First-principles data

- tetragonal Cd₂Na₂CsF₇ in I4/mmm, tetragonal: r²SCAN shifted to the HSE06 gap onset of direct absorption at 1 per μm 6.90 eV, calculated onset above band gap 1.39 eV, onset of direct absorption at 10 per μm 7.30 eV, direct absorption at 589 nm 0.00 per μm, efficiency of an ideal solar cell 0.5 μm thick by direct absorption 0.0 %
- BaSrVF6 in P-31c: r²SCAN+U energy above hull 101 meV/atom, density 3.92 g/cm³